Calculated properties

| formula | space group | system | method | remark | γ_surf [J m⁻²] |
|---|---|---|---|---|---|
| Bi6O8S | R-3 | (01-12) face, BiO-terminated, with O beneath | DFT-r2SCAN | - | 0.23 |
| Fe7Mn2Si3 | P-1 | (011) face | DFT-r2SCAN | - | 2.01 |
| HfSnS3Se | Imm2 | (110) surface, 5.2 Å film | DFT (LDA) | doubtful: it includes the strain energy of another functional's geometry | 0.57 |
| As2Se2Te | R3m | (0001) face | DFT-r2SCAN | - | 0.07 |
| AlSiSrZn2 | I4mm | (100) face, 8.5 Å film | PET-MAD-S 1.6 (machine-learned potential) | - | 0.98 |
| Ho2Mg | I4/mmm | (102) surface | r2SCAN+rVV10 | - | 1.15 |
| AlCu3Zn2 | Cmmm | (010) face | DFT-r2SCAN | - | 1.35 |
| C6MoTi5 | C2/m | (131) face, C6MoTi5-terminated, with C6MoTi5 beneath | DFT-r2SCAN | - | 1.58 |